DFT results

According to PET-MAD-S 1.6 (machine-learned potential), InAl3P3N (Pmm2) has a conventional cell volume (8 atoms) of 148.3 Å³ and a volume per atom of 18.54 Å³.

According to WC, hexagonal sodium phosphide (P6_3/mmc, No. 194) has a cell volume V (Z = 2) of 187.6 Å³.

At the PBEsol level, Al6As5Sb (P-4m2, No. 115) shows a volume of the conventional unit cell (Z = 1) of 287.0 Å³ and a volume per atom of 23.92 Å³.

According to MACE-MPA-0+D3(BJ) (machine-learned potential), Cd3O2S (Cc, No. 9) has a unit cell volume (Z = 4) of 454.1 Å³ and a volume per atom of 18.92 Å³.

At the PET-OMat-S (machine-learned potential) level, Ga2B2As3Sb (P3m1) shows a volume of the unit cell of 157.5 Å³ and a number of atoms in the cell of 8.

At the MACE-MPA-0 (machine-learned potential) level, V2RhCoGe2 (Pmn21) shows a unit cell volume of 165.0 Å³ and a number of atoms in the cell of 12.

According to rev-vdW-DF2, BaClBr (Pnma, No. 62) has a unit cell volume (12 atoms) of 401.4 Å³.

At the HSE06+D3 level, Pt2SbP7F24 (R3m, No. 160) shows a volume of the unit cell (hexagonal axes, 102 atoms) of 1703 Å³ and a volume per atom of 16.70 Å³.

According to PBE, Ti2Pb3O7 (I4/mmm, No. 139) has a volume of the unit cell (24 atoms) of 330.1 Å³ and a volume per atom of 13.76 Å³.

At the Stillinger-Weber (force field) level, ordered CdS0.5Te0.5 (P3m1, No. 156) shows a cell volume V (4 atoms) of 116.5 Å³ and a volume per atom of 29.13 Å³.

At the r2SCAN level, Si2CN4 (Aea2) shows a volume of the unit cell (28 atoms) of 369.3 Å³.

At the r2SCAN level, MoCuSBr (P6_3/m, No. 176) shows a conventional cell volume (Z = 6) of 570.0 Å³.

According to r2SCAN+D3(BJ)-ATM, CsIS2O (Cm, No. 8) has a conventional cell volume of 292.1 Å³, a number of formula units Z of 2 and a volume per atom of 29.21 Å³.

According to r2SCAN, GaTa3 (P4/nmm, No. 129) has a unit cell volume of 140.1 Å³ and a number of formula units Z of 2.

According to r2SCAN, TcMg2H7 (C2/c, No. 15) has a volume of the conventional unit cell (40 atoms) of 330.0 Å³.

According to r2SCAN+U, CrMgLa2O6 (C2/m, No. 12) has a unit cell volume of 235.6 Å³, a number of atoms in the cell of 20 and a volume per atom of 11.78 Å³.

At the PBEsol level, AlBN2 (Cm) shows a unit cell volume (16 atoms) of 138.3 Å³.

According to r2SCAN, Tc7MoLi9O32 (Amm2, No. 38) has a cell volume (98 atoms) of 1267 Å³.

According to PBEsol, AuBa2 (P-3m1, No. 164) has a cell volume V of 141.2 Å³ and a number of atoms in the cell of 3.

According to HSE06, MgZrO3 (magnesium zirconate) (R-3, No. 148) has a cell volume (hexagonal axes) of 347.1 Å³, a number of formula units Z of 6 and a volume per atom of 11.57 Å³.

According to PBE+D3(BJ), HfZrTa2S8 (P2/m) has a conventional cell volume of 238.1 Å³ and a number of formula units Z of 1.

According to LDA, Mn3NiN (manganese nickel nitride) (Pm-3m, No. 221) has a cell volume V of 47.70 Å³ and a number of formula units Z of 1.

At the PET-OMat-S (machine-learned potential) level, Al3NiRhRu (P4mm, No. 99) shows a volume of the unit cell of 78.39 Å³ and a number of atoms in the cell of 6.

According to PBE+U, WMnP2O8 (P2_1/m, No. 11) has a unit-cell volume of 310.6 Å³ and a number of formula units Z of 2.